DFT results

Calculations on AlZr₂N MAX phase with PET-OMat-S (machine-learned potential) yield a conventional cell volume (8 atoms) of 132.6 Å³ and a volume per atom of 16.58 Å³.
Calculations on monoclinic WVO₅ (Cc) with PBE yield a conventional cell volume (Z = 4) of 318.7 Å³.
With HSEsol, we obtain for monoclinic germanium arsenide a conventional cell volume (Z = 12) of 557.0 Å³.
With r2SCAN, we obtain for orthorhombic cerium monosilicide (Cmcm) a conventional cell volume of 387.8 Å³ and a number of formula units Z of 8.
Calculations on Y2ScInN4 (Pmmm) with r2SCAN yield a conventional cell volume (8 atoms) of 107.4 Å³.
With r2SCAN, we obtain for La2N (R-3m) a conventional cell volume (hexagonal axes, Z = 3) of 239.5 Å³.
Calculations on Mo4Re (C2/m) with PET-OMat-S (machine-learned potential) yield a conventional cell volume (Z = 2) of 156.3 Å³.
With r2SCAN, we obtain for tetragonal Au₂Zr₈InMg (I4/mmm) a conventional cell volume (24 atoms) of 527.6 Å³ and a volume per atom of 21.99 Å³.
With r2SCAN, we obtain for triclinic GaMnO₃ (P1̄) a conventional cell volume of 99.80 Å³, a number of formula units Z of 2 and a volume per atom of 9.980 Å³.
With r2SCAN, we obtain for orthorhombic PtEuSi (Pnma) a conventional cell volume of 235.1 Å³ and a number of atoms in the cell of 12.
Calculations on tetragonal TiZnAg₂Te₄ (I4̄) with PET-OMat-S (machine-learned potential) yield a conventional cell volume of 505.2 Å³, a number of formula units Z of 2 and a volume per atom of 31.57 Å³.
Calculations on orthorhombic VTiHf₂O₈ (Cmm2) with MACE-MPA-0 (machine-learned potential) yield a conventional cell volume of 280.1 Å³, a number of atoms in the cell of 24 and a volume per atom of 11.67 Å³.
Calculations on monoclinic AsPN₂F₄ (Cm) with r²SCAN+D3(BJ) yield a conventional cell volume (16 atoms) of 226.1 Å³.
With SevenNet-l3i5 (machine-learned potential), we obtain for InGaAsSb (P3m1) a conventional cell volume of 118.7 Å³ and a number of formula units Z of 1.
With LDA, we obtain for B2 AuCd (Pm-3m) a conventional cell volume of 35.39 Å³ and a number of atoms in the cell of 2.
With r2SCAN, we obtain for rhombohedral SnHf₄PbN₃ (R3m) a conventional cell volume (hexagonal axes) of 449.8 Å³, a number of atoms in the cell of 27 and a volume per atom of 16.66 Å³.
Calculations on gamma-H₄NI with PET-OMat-S+D3(BJ) (machine-learned potential) yield a conventional cell volume (Z = 2) of 156.4 Å³ and a volume per atom of 13.04 Å³.
With HSE06, we obtain for monoclinic NaTe (C2/m) a conventional cell volume (8 atoms) of 246.0 Å³.
With MS-PBEl, we obtain for tetragonal Ga₂Ta₂Fe (P4/mbm) a conventional cell volume (10 atoms) of 152.6 Å³.
Calculations on trigonal Si₃NbHf₂N₆ (P3m1) with MACE-MPA-0 (machine-learned potential) yield a conventional cell volume of 117.8 Å³ and a number of formula units Z of 1.
Calculations on cubic Os₂CsO₆ (Fd3̄m) with PBE yield a conventional cell volume of 1071 Å³ and a number of atoms in the cell of 72.
Calculations on tetragonal TiHfSr₂O₆ (I4/m) with vdW-DF2 yield a conventional cell volume of 272.4 Å³ and a number of formula units Z of 2.
Calculations on tetragonal PtBaK₂O₄ (I4̄m2) with optB88-vdW yield a conventional cell volume of 278.2 Å³ and a number of atoms in the cell of 16.
Calculations on monoclinic MnLiK₂F₆ (C2/m) with r²SCAN+U yield a conventional cell volume of 528.4 Å³ and a number of atoms in the cell of 40.